Simulation summary

[r2SCAN+rVV10] Ag2Te (space group Cmce): unit-cell volume = 281.4 Å³, number of formula units Z = 4
[DFT-PBEsol] rhombohedral MgHg6Te7 (space group R3m, rhombohedral): unit cell volume (hexagonal axes, Z = 3) = 1442 Å³, volume per atom = 34.34 Å³
[DFT-r2SCAN] tetragonal PrPd2O4 (space group I4_1/a, tetragonal): volume of the unit cell (28 atoms) = 356.7 Å³
[DFT-r2SCAN] Hf2ZrN (space group Cmmm): unit cell volume (Z = 2) = 141.2 Å³
[MS0] ZnHfN2 (space group I-42d): volume of the conventional unit cell (16 atoms) = 214.7 Å³, volume per atom = 13.42 Å³
[DFT-PBE] Sc2In3AlN6 (space group Cm): volume of the conventional unit cell = 283.4 Å³, number of formula units Z = 2, volume per atom = 11.81 Å³
[DFT-r2SCAN] orthorhombic Ca3SiBr2 (space group Immm, orthorhombic): cell volume V (Z = 2) = 348.4 Å³, volume per atom = 29.03 Å³
[DFT-PBE] O'3-NaNiO2 (space group C2/m): volume of the conventional unit cell = 81.95 Å³, number of formula units Z = 2